Computed values

Within a dielectric-dependent hybrid+SOC, the interface of lanthanum scandate with lanthanum lutetium oxide, coherently strained to (001)-oriented BaSnO3 is found to have a valence-band edge of LaScO3 above that of LaLuO3 of -0.273 eV, a calculated E_g(LaScO3) of 6.044 eV and a calculated E_g(LaLuO3) of 6.608 eV. Within a dielectric-dependent hybrid+SOC, β-Al0.25Ga1.75O3/β-Ga2O3 on β-Ga2O3(010) (remark: this method failed a lab check: barrier for holes) is found to have a valence-band edge of β-Al0.25Ga1.75O3 above that of β-Ga2O3 of 0.022 eV. Within HSE06+SOC, the interface of gallium nitride with Ga0.5Al0.5N, coherently strained to (10−10)-oriented GaN (remark: this method failed a lab check: barrier for holes) is found to have a valence-band edge of GaN above that of Ga0.5Al0.5N of 0.269 eV. the interface of zinc oxide with Zn0.6875Mg0.3125O, coherently strained to (0001)-oriented ZnO was studied in HSE06+SOC (remark: this method failed a lab check: barrier for holes), where its valence-band edge of ZnO above that of Zn0.6875Mg0.3125O equals 0.281 eV. In0.0625Al0.9375N/Al0.875Ga0.125N on AlN(0001) was studied in HSE06+SOC (remark: this method failed a lab check: barrier for holes), where its valence-band edge of In0.0625Al0.9375N above that of Al0.875Ga0.125N equals 0.136 eV. Within a dielectric-dependent hybrid+SOC, the interface of barium titanate with K0.5Ag0.5Ta0.25Nb0.75O3, coherently strained to (001)-oriented BaTiO3 is found to have a valence-band edge of BaTiO3 above that of K0.5Ag0.5Ta0.25Nb0.75O3 of -0.032 eV, a calculated E_g(BaTiO3) of 3.187 eV and a calculated E_g(K0.5Ag0.5Ta0.25Nb0.75O3) of 2.794 eV. the interface of Zn0.875Cd0.125O with zinc oxide, coherently strained to (10−10)-oriented ZnO was studied in HSE06+SOC (remark: this method failed a lab check: barrier for holes), where its valence-band edge of Zn0.875Cd0.125O above that of ZnO equals 0.054 eV. the interface of In0.25Ga0.75As0.9375P0.0625 with ZnS0.4375Se0.1875Te0.375, coherently strained to (110)-oriented GaAs was studied in HSE06+SOC, where its valence-band edge of In0.25Ga0.75As0.9375P0.0625 above that of ZnS0.4375Se0.1875Te0.375 equals 0.603 eV, its calculated E_g(In0.25Ga0.75As0.9375P0.0625) equals 1.044 eV and its calculated E_g(ZnS0.4375Se0.1875Te0.375) equals 2.109 eV. Within HSE06+SOC, the interface of zinc oxide with Zn0.875Mg0.125O, coherently strained to (10−10)-oriented Cd0.125Zn0.875O (remark: this method failed a lab check: barrier for holes) is found to have a valence-band edge of ZnO above that of Zn0.875Mg0.125O of 0.0911 eV. GaAs0.6875P0.1875Sb0.125/Ge on Ge(110) was studied in HSE06+SOC, where its valence-band edge of GaAs0.6875P0.1875Sb0.125 above that of Ge equals -0.459 eV, its calculated E_g(GaAs0.6875P0.1875Sb0.125) equals 1.25 eV and its calculated E_g(Ge) equals 0.716 eV.